Ca1 O6 V2 Y1 (space group Pc, No. 7)
functional: r2SCAN+U
average volume per atom: 11.0 A^3/atom

B2 Hf1 O6 Sn1 (space group R-3, No. 148)
functional: r2SCAN
mean Bader basin volume V_Bader of Hf: 9.9 Å^3
mean Bader basin volume V_Bader of Sn: 19.6 Å^3
mean Bader basin volume V_Bader of B: 1.6 Å^3
mean Bader basin volume V_Bader of O: 14.6 Å^3

Ir(111) on BaO-ended BaSnO3(001)
functional: r2SCAN+rVV10 with HSE06 band edges
remark: the interface didn't stay intact
electron injection barrier: 0.15 eV

Ir1 Pd1 Sn2 (space group Pmc21, No. 26)
functional: r2SCAN
bulk modulus B0: 114 GPa

N1 Ta1 W1 (space group P4/nmm, No. 129)
functional: r2SCAN
remark: with spin-orbit coupling
decomposition energy ΔEd (compound minus competing phases): 83 meV/atom

In2 O9 Pb2 Si2 (space group Pna21, No. 33)
functional: r2SCAN
5p-projected electron count per In site in the occupied bands: 0.7
DOS-weighted average of E − E_VBM over occupied In 5p states: -3.54 eV
3p-projected electron count per Si site in the occupied bands: 0.9
DOS-weighted average of E − E_VBM over occupied Si 3p states: -4.42 eV
2p-projected electron count per O site in the occupied bands: 5.0
DOS-weighted average of E − E_VBM over occupied O 2p states: -2.58 eV

BaCa2(CO3)2F2 (space group Cmcm), (110) surface, ending in half a plane of Ba over 2 O, from the bulk band edges
functional: HSE06
surface ionisation energy: 6.31 eV

Ag1 Ba1 Mg3 (space group P63/mmc, No. 194)
functional: r2SCAN
average partial charge on barium by Bader partitioning: 0.92 e
average partial charge on magnesium by Bader partitioning: 0.48 e
average partial charge on silver by Bader partitioning: -2.36 e